{"formula": "AsLa3MnO3Te", "sg": "P4/nmm", "xc": "r2SCAN", "unit cell volume (Z = 2) [Å³]": 378.5, "volume per atom [Å³]": 21.03}
{"formula": "As3SnTe6", "sg": "P2_1/m", "xc": "r2SCAN+rVV10", "unit cell volume [Å³]": 613.0, "number of atoms in the cell": 20}
{"formula": "MnP-type chromium phosphide", "sg": "Pnma", "xc": "PBE", "unit cell volume (Z = 4) [Å³]": 97.03}
{"formula": "Pb2STe", "sg": "P3m1", "xc": "LDA", "unit cell volume [Å³]": 143.6, "number of formula units Z": 1}
{"formula": "Cu2MgS2SiTe2", "sg": "Fmm2", "xc": "MACE-MPA-0 (machine-learned potential)", "unit cell volume [Å³]": 748.8, "number of atoms in the cell": 32}
{"formula": "RbVSe2", "sg": "I-4m2", "xc": "r2SCAN", "unit cell volume (8 atoms) [Å³]": 228.6}
{"formula": "Ac2CsF7", "sg": "Cmmm", "xc": "PET-MAD-S 1.6 (machine-learned potential)", "unit cell volume [Å³]": 459.2, "number of formula units Z": 2}
{"formula": "zircon-type yttrium orthovanadate", "xc": "r2SCAN", "unit cell volume [Å³]": 319.4, "number of atoms in the cell": 24, "volume per atom [Å³]": 13.31}
{"formula": "InPt6Sc", "sg": "P4/mmm", "xc": "BEEF-vdW", "unit cell volume (Z = 1) [Å³]": 133.0}
{"formula": "Li4NpS5", "sg": "I4/m", "xc": "r2SCAN", "unit cell volume [Å³]": 362.6, "number of atoms in the cell": 20, "volume per atom [Å³]": 18.13}
{"formula": "NbP4TaW2", "sg": "P-6m2", "xc": "mBEEF", "unit cell volume [Å³]": 118.1, "number of atoms in the cell": 8}
{"formula": "NbTaSi2", "sg": "Pmmm", "xc": "LAK", "unit cell volume (4 atoms) [Å³]": 63.92}
{"formula": "Sc2Br3Cl3", "sg": "R3", "xc": "r2SCAN+D4", "unit cell volume (hexagonal axes, 24 atoms) [Å³]": 683.8, "volume per atom [Å³]": 28.49}
{"formula": "PdSi3", "sg": "P31m", "xc": "r2SCAN", "unit cell volume (Z = 18) [Å³]": 1265, "volume per atom [Å³]": 17.57}
{"formula": "Cl2F4KPdRb2", "sg": "I4/m", "xc": "PBEsol", "unit cell volume (20 atoms) [Å³]": 438.9}
{"formula": "BiCaK", "sg": "P4/nmm", "xc": "r2SCAN+rVV10", "unit cell volume (Z = 2) [Å³]": 240.1}